{"compound": "NpCuBaS4", "space_group": "P2_1/m", "method": "DFT-r2SCAN", "J_s [T]": 0.23, "DOS spin polarization at E_F [%]": 68}
{"compound": "Yb(CH3ON)2(HCO2)3", "space_group": "C2", "method": "DFT-r2SCAN", "J_s [T]": 0.048}